{"compound": "Sc5Ge3", "space_group": "I4/mcm", "method": "r2SCAN", "magnetization [T]": 0.074, "spin polarisation P(EF) [%]": 63}
{"compound": "C2H20CuLi2N6O22P6", "space_group": "P-1", "method": "r²SCAN+U+rVV10", "magnetization [T]": 0.020}
{"compound": "AlAm3O5", "space_group": "I4/mcm", "method": "r2SCAN", "magnetization [T]": 1.87, "spin polarisation P(EF) [%]": 100}